- interface between Ag(001) and Sr-terminated SrHfO3(101): r2SCAN+rVV10 with HSE06 band edges electron barrier 2.79 eV
- film of Nb3Ga on 3C-SiC(110): r2SCAN with HSE06 band edges (remark: this method failed its lab check) electron barrier 0.16 eV, hole barrier 2.06 eV
- interface between Li(110) and AlN(11−20): r2SCAN+rVV10 with HSE06 band edges electron barrier 2.37 eV
- film of ZrSi2 on GaP(110): r2SCAN with HSE06 band edges (remark: this method failed a lab check: a barrier's change between two contacts on one III–V crystal; this method failed a lab check: a barrier's change between two nitrides or other such compounds on Si or Ge) electron barrier 1.17 eV, hole barrier 1.06 eV
- antiperovskite Ti3AlN(110)/rhombohedral AlF3(11-20) interface: r2SCAN+rVV10 with HSE06 band edges (remark: this method failed a lab check: a barrier's change between two metals on one substrate) electron barrier 2.49 eV, hole barrier 8.26 eV
- Mg2Y on Si(111): r2SCAN with HSE06 band edges (remark: this method failed its lab check) electron barrier 0.25 eV, hole barrier 0.87 eV
- hexagonal Zr(0001)/orthorhombic LaYO3(100) interface: r2SCAN+rVV10 with HSE06 band edges (remark: this method failed a lab check: a barrier's change between two metals on one substrate) electron barrier 1.63 eV, hole barrier 4.73 eV
- fcc Pt(111)/trirutile ZnSb2O6(100) interface: r2SCAN+rVV10 with HSE06 band edges (remark: this method failed a lab check: a barrier's change between two metals on one substrate) electron barrier 0.438 eV, hole barrier 2.37 eV
- fcc Au(100)/tetragonal SnO(001) interface: r2SCAN+rVV10 with HSE06 band edges (remark: this method failed a lab check: a barrier's change between two metals on one substrate) electron barrier -0.23 eV, hole barrier 0.47 eV
- film of Ni2Ge on InAs(100): r2SCAN with HSE06 band edges (remark: this method failed a lab check: a barrier's change between two contacts on one III–V crystal; this method failed a lab check: a barrier's change between two nitrides or other such compounds on Si or Ge) electron barrier -0.273 eV, hole barrier 0.522 eV
- film of Nb3Pt on 4H-SiC(000-1): r2SCAN with HSE06 band edges (remark: this method failed its lab check) electron barrier 1.10 eV, hole barrier 2.03 eV
- CsCl-type NdCd(110)/tetragonal PbTiO3(100) interface: r2SCAN+rVV10 with HSE06 band edges (remark: this method failed a lab check: a barrier's change between two metals on one substrate; 4f levels left out) electron barrier 0.20 eV, hole barrier 2.66 eV
- Pbcn FeAl3Si2(001) on P63/mmc SrCuAs(10-10): r2SCAN+rVV10 with HSE06 band edges (remark: this method failed a lab check: a barrier's change between two metals on one substrate) electron barrier 0.56 eV, hole barrier -0.04 eV
- hexagonal Ta4AlC3(0001)/tetragonal CuInSe2(110) interface: r2SCAN+rVV10 with HSE06 band edges (remark: this method failed a lab check: a barrier's change between two metals on one substrate) electron barrier -0.07 eV, hole barrier 0.81 eV
- hexagonal LaCu2(10-11)/monoclinic ZnV2O6(10-1) interface: r2SCAN+rVV10 with HSE06 band edges (remark: this method failed a lab check: a barrier's change between two metals on one substrate) electron barrier 0.429 eV, hole barrier 3.15 eV
- B2 PrMg(110)/orthorhombic KNbO3(010) interface: r2SCAN+rVV10 with HSE06 band edges (remark: this method failed a lab check: a barrier's change between two metals on one substrate; 4f levels left out) electron barrier -0.211 eV, hole barrier 3.50 eV
- monoclinic NbAs2(20-1)/orthorhombic Ba2ZnAs2(010) interface: r2SCAN+rVV10 with HSE06 band edges (remark: this method failed a lab check: a barrier's change between two metals on one substrate) electron barrier 0.788 eV, hole barrier 0.328 eV
- ZrRh3 on BAs(001): r2SCAN with HSE06 band edges (remark: this method failed its lab check) electron barrier 1.40 eV, hole barrier 0.36 eV
- cubic VH2(111)/hexagonal ZnS(0001)A interface: r2SCAN+rVV10 with HSE06 band edges (remark: this method failed a lab check: a barrier's change between two metals on one substrate) electron barrier 1.49 eV, hole barrier 1.95 eV
- BeCo on β-Ga2O3(010): r2SCAN with HSE06 band edges (remark: this method failed its lab check) electron barrier 0.00 eV, hole barrier 4.19 eV
- interface between Cr(110) and Li2O(110): r2SCAN+rVV10 with HSE06 band edges electron barrier 2.94 eV
- film of WSi2 on Si(100), with Ag segregation: r2SCAN with HSE06 band edges (remark: this method failed its lab check) electron barrier 0.46 eV, hole barrier 0.66 eV
- body-centered tetragonal In(001)/tetragonal Zr3GeO8(001) interface: r2SCAN+rVV10 with HSE06 band edges (remark: this method failed a lab check: a barrier's change between two metals on one substrate) electron barrier 1.21 eV, hole barrier 4.51 eV
- Nb(110) on Si-ended La2SiO5(010) (X1 oxyorthosilicate structure): r2SCAN+rVV10 with HSE06 band edges electron barrier 1.57 eV
- interface between Mo(110) and LaInO3(100): r2SCAN+rVV10 with HSE06 band edges electron barrier 1.07 eV
- cubic LiZn(111)/monoclinic AlGa3N4(010) [wurtzite (11-20)] interface: r2SCAN+rVV10 with HSE06 band edges (remark: this method failed a lab check: a barrier's change between two metals on one substrate) electron barrier 1.64 eV, hole barrier 2.10 eV
- Pm-3m TiTc(111) on R-3 MgTiO3(0001): r2SCAN+rVV10 with HSE06 band edges (remark: this method failed a lab check: a barrier's change between two metals on one substrate) electron barrier 0.83 eV, hole barrier 4.43 eV
- film of HfB2 on GaAs(100): r2SCAN with HSE06 band edges (remark: this method failed a lab check: a barrier's change between two contacts on one III–V crystal; this method failed a lab check: a barrier's change between two nitrides or other such compounds on Si or Ge) electron barrier 0.32 eV, hole barrier 0.90 eV
- interface between CuAu(101) and TiO2-terminated BaTiO3(001): r2SCAN+rVV10 with HSE06 band edges electron barrier 0.11 eV
- Cmcm HfGe2(010) on Pnma SrH2(100): r2SCAN+rVV10 with HSE06 band edges (remark: this method failed a lab check: a barrier's change between two metals on one substrate) electron barrier 1.26 eV, hole barrier 2.95 eV
- Zr5Ge3 on Ge(001): r2SCAN with HSE06 band edges electron barrier 0.556 eV, hole barrier 0.0964 eV
- hexagonal YGa2(10-11)/γ-AgI(110) interface: r2SCAN+rVV10 with HSE06 band edges (remark: this method failed a lab check: a barrier's change between two metals on one substrate) electron barrier 0.606 eV, hole barrier 1.67 eV